DFT results

the RPA on a reaction (on r2SCAN's orbitals) run on SrCo2Ge2 [I4/mmm, tetragonal] finished: energy released on reaction with solid S (RPA) = 3.84 eV per S atom
the RPA on a reaction (on r2SCAN's orbitals, with some energies from r2SCAN) run on Co2FeSi [Fm-3m, cubic], reaction: uptake_S (remark: with the correction of another form of a product) finished: energy released on reaction with solid S (RPA) = 0.76 eV per S atom